According to PBEsol, neutral Xe_{i} in RbCdGeAs2 (space group P-1) (40-atom simulation cell, with respect to the elemental phases) has a formation energy E_f of 2.65 eV.
At the vdW-DF-cx level, neutral V_{Cl} (site 1 of 2) in Cs2IrFCl5 (space group I4mm) (36-atom simulation cell, with respect to the elemental phases) (remark: doubtful: it includes the strain energy of another functional's geometry) shows a formation energy E_f of 2.65 eV.
According to PBEsol, neutral Hf_{Zr} in ordered Hf0.5Zr0.5Au (space group P4mm) (32-atom simulation cell, with respect to the elemental phases) has a formation energy E_f of 0.03 eV.
According to LDA, neutral V_{Au} in MgAuCu2 (space group P4/mmm) (32-atom simulation cell, with respect to the elemental phases) (remark: doubtful: it includes the strain energy of another functional's geometry) has a formation energy E_f of 2.11 eV.